DFT results

rhombohedral NiSi(BO3)2 (R-3, no. 148) by r²SCAN+U → B0 207 GPa
rhombohedral K3C4S (R-3m, no. 166) by r²SCAN+rVV10 → B0 33 GPa
monoclinic Li3FeCr2O6 (C2/m, no. 12) by r²SCAN+U → B0 136 GPa
Ca3Al2Ge3 (Pnma) by r²SCAN → B0 55 GPa